## CoGe2MnYb (I-4m2, #119)
r²SCAN results
energy above hull (E_hull): 24 meV/atom
cohesive energy per atom: 4.04 eV per atom
Fermi-level density of states: 0.67 per eV per atom
bare electronic specific heat coefficient γ: 7.85 mJ/(mol K²)
theoretical density: 8.58 g/cm^3
heat of formation with spin-orbit effects included: -0.497 eV per atom

## zirconium diarsenide (ZrAs2) (Pnma, #62)
r²SCAN results
energy above hull (E_hull): 0.0 meV/atom
cohesive energy per atom: 4.77 eV per atom
Fermi-level density of states: 0.12 per eV per atom
bare electronic specific heat coefficient γ: 0.84 mJ/(mol K²)
theoretical density: 6.95 g/cm^3

## FePtRhTi (I-4m2, #119)
r²SCAN results
energy above hull (E_hull): 32 meV/atom
cohesive energy per atom: 5.78 eV per atom
Fermi-level density of states: 0.66 per eV per atom
bare electronic specific heat coefficient γ: 6.24 mJ/(mol K²)
theoretical density: 11.76 g/cm^3
heat of formation with spin-orbit effects included: -0.656 eV per atom

## La3Pd3In2Sn (Amm2)
r²SCAN results
energy above hull (E_hull): 0.0 meV/atom
cohesive energy per atom: 4.50 eV per atom
Fermi-level density of states: 0.64 per eV per atom
bare electronic specific heat coefficient γ: 13.59 mJ/(mol K²)
theoretical density: 8.31 g/cm^3
heat of formation with spin-orbit effects included: -0.925 eV per atom

## Sr2Ir4SnGe3 (P-4m2)
r²SCAN results
energy above hull (E_hull): 58 meV/atom
cohesive energy per atom: 5.31 eV per atom
Fermi-level density of states: 0.42 per eV per atom
bare electronic specific heat coefficient γ: 9.9 mJ/(mol K²)
theoretical density: 10.88 g/cm^3
heat of formation with spin-orbit effects included: -0.594 eV per atom

## LaNi2Y (Pmc21, #26)
r²SCAN results
energy above hull (E_hull): 21 meV/atom
cohesive energy per atom: 4.64 eV per atom
Fermi-level density of states: 0.66 per eV per atom
bare electronic specific heat coefficient γ: 6.20 mJ/(mol K²)
theoretical density: 6.75 g/cm^3

## CsPbCo2Cl8 (R-3)
r2SCAN+U+rVV10 results
energy above hull (E_hull): 95 meV/atom
Fermi-level density of states: 0.40 per eV per atom
bare electronic specific heat coefficient γ: 11.4 mJ/(mol K²)
theoretical density: 3.71 g/cm^3
heat of formation with spin-orbit effects included: -1.189 eV per atom

## AgPt2S4 (Fd-3m, #227)
r²SCAN results
energy above hull (E_hull): 57 meV/atom
cohesive energy per atom: 4.06 eV per atom
Fermi-level density of states: 0.63 per eV per atom
bare electronic specific heat coefficient γ: 10.43 mJ/(mol K²)
theoretical density: 7.69 g/cm^3
heat of formation with spin-orbit effects included: -0.340 eV per atom

## B2MnNb2 (Immm, #71)
r²SCAN results
energy above hull (E_hull): 57 meV/atom
cohesive energy per atom: 6.32 eV per atom
Fermi-level density of states: 0.35 per eV per atom
bare electronic specific heat coefficient γ: 4.15 mJ/(mol K²)
theoretical density: 7.53 g/cm^3

## BaGaInPd2 (P4/nmm, #129)
r²SCAN results
energy above hull (E_hull): 31 meV/atom
cohesive energy per atom: 3.80 eV per atom
Fermi-level density of states: 0.54 per eV per atom
bare electronic specific heat coefficient γ: 6.35 mJ/(mol K²)
theoretical density: 7.81 g/cm^3

## AlSc3 (Pm-3m, #221)
r²SCAN results
energy above hull (E_hull): 35 meV/atom
cohesive energy per atom: 4.18 eV per atom
Fermi-level density of states: 0.79 per eV per atom
bare electronic specific heat coefficient γ: 7.44 mJ/(mol K²)
theoretical density: 3.07 g/cm^3

## Hf6N (P-31c, #163)
r²SCAN results
energy above hull (E_hull): 0.0 meV/atom
cohesive energy per atom: 6.75 eV per atom
Fermi-level density of states: 0.65 per eV per atom
bare electronic specific heat coefficient γ: 10.71 mJ/(mol K²)
theoretical density: 13.15 g/cm^3
heat of formation with spin-orbit effects included: -0.612 eV per atom

## HfN4Np2U (P2/m, #10)
r²SCAN results
energy above hull (E_hull): 2 meV/atom
cohesive energy per atom: 6.64 eV per atom
Fermi-level density of states: 0.48 per eV per atom
bare electronic specific heat coefficient γ: 8.96 mJ/(mol K²)
theoretical density: 14.16 g/cm^3
heat of formation with spin-orbit effects included: -1.688 eV per atom

## Bi2CaCu (P4/nmm, #129)
r2SCAN+rVV10 results
energy above hull (E_hull): 74 meV/atom
cohesive energy per atom: 3.27 eV per atom
Fermi-level density of states: 0.39 per eV per atom
bare electronic specific heat coefficient γ: 3.64 mJ/(mol K²)
theoretical density: 8.57 g/cm^3
heat of formation with spin-orbit effects included: -0.410 eV per atom

## Ga2IrMn2Ni3 (P-4m2, #115)
r²SCAN results
energy above hull (E_hull): 0.0 meV/atom
cohesive energy per atom: 4.57 eV per atom
Fermi-level density of states: 0.46 per eV per atom
bare electronic specific heat coefficient γ: 8.72 mJ/(mol K²)
theoretical density: 10.2 g/cm^3
heat of formation with spin-orbit effects included: -0.415 eV per atom

## As3La6SbSe2 (C2/m, #12)
r2SCAN+rVV10 results
energy above hull (E_hull): 8 meV/atom
cohesive energy per atom: 5.53 eV per atom
Fermi-level density of states: 0.32 per eV per atom
bare electronic specific heat coefficient γ: 9.0 mJ/(mol K²)
theoretical density: 6.20 g/cm^3
heat of formation with spin-orbit effects included: -1.970 eV per atom